{"formula": "Sr₂SnO₄ (strontium tin oxide)", "sg": "#11", "xc": "MACE-MPA-0 (machine-learned potential)", "unit cell volume [Å³]": 259.5, "number of atoms in the cell": 14}
{"formula": "InZrN2", "sg": "P4/mmm", "xc": "DFT (PBEsol)", "cell volume (Z = 1) [Å³]": 49.86}
{"formula": "Ba₄CoNi₃Ga₈ intermetallic", "sg": "#8", "xc": "r2SCAN+rVV10", "unit cell volume (32 atoms) [Å³]": 687.7}
{"formula": "TiCo₆Ge₆ (titanium cobalt germanide)", "sg": "#191", "xc": "DFT (PBE)", "unit cell volume [Å³]": 170.7, "number of formula units Z": 1}
{"formula": "Nb8Rh", "sg": "R-3", "xc": "DFT (r2SCAN)", "unit-cell volume (hexagonal axes, Z = 3) [Å³]": 470.9, "volume per atom [Å³]": 17.44}
{"formula": "K₂CaCd₂S₄ (potassium calcium cadmium sulfide)", "sg": "#12", "xc": "r2SCAN+rVV10", "unit-cell volume (18 atoms) [Å³]": 459.9}
{"formula": "LaY2Sn", "sg": "P4mm", "xc": "DFT (r2SCAN)", "unit cell volume [Å³]": 123.7, "number of atoms in the cell": 4}
{"formula": "ZrNbSiGe", "sg": "Pmmm", "xc": "DFT (r2SCAN)", "unit cell volume [Å³]": 69.84, "number of atoms in the cell": 4}
{"formula": "InSb", "sg": "P63/mmc", "xc": "DFT (PBE)", "conventional cell volume (Z = 2) [Å³]": 117.2}
{"formula": "MgMnSTe", "sg": "#26", "xc": "SevenNet-0 (machine-learned potential)", "cell volume V [Å³]": 218.5, "number of formula units Z": 2}
{"formula": "SrIn intermetallic", "sg": "#63", "xc": "DFT (r2SCAN)", "volume of the conventional unit cell [Å³]": 281.6, "number of formula units Z": 4}
{"formula": "Ti₁₆AlSi₃₁ (titanium aluminum silicide)", "sg": "#5", "xc": "DFT (r2SCAN)", "cell volume (96 atoms) [Å³]": 1348}
{"formula": "AgCu intermetallic", "sg": "#129", "xc": "DFT (r2SCAN)", "volume of the unit cell (Z = 2) [Å³]": 57.62}
{"formula": "Ta6GaPt", "sg": "Pm-3", "xc": "DFT (PBEsol)", "conventional cell volume [Å³]": 135.5, "number of atoms in the cell": 8}
{"formula": "Ti2CN", "sg": "R-3m", "xc": "SevenNet-l3i5 (machine-learned potential)", "volume of the conventional unit cell (hexagonal axes) [Å³]": 118.6, "number of formula units Z": 3}
{"formula": "LiMo₂O₄ (lithium molybdenum oxide)", "sg": "#74", "xc": "r2SCAN+U+rVV10", "unit cell volume [Å³]": 328.2, "number of atoms in the cell": 28}